Computed values

* Y3ONSe2 (C2/m, no. 12), T/K = 600: r²SCAN median phonon mean free path for heat conduction 9.4 nm, median group speed of heat-conducting phonon modes 2.4 km/s, median phonon scattering time for heat-carrying modes 4.2 ps
* Ca2LaPt2PdSn3 (Amm2): r²SCAN Debye temperature (elastic) 249.2 K
* LaCu2/InGaAs2(110) Schottky junction: r²SCAN specific interfacial energy -1.09 J/m²
* KC3O3 (Fddd), electrons: HSE06 + SOC maximum power factor divided by relaxation time at room temperature 8.8 ×10¹⁰ W/(m K² s), maximum power factor divided by relaxation time at 600 K 11 ×10¹⁰ W/(m K² s), maximum power factor divided by relaxation time at 900 K 11 ×10¹⁰ W/(m K² s)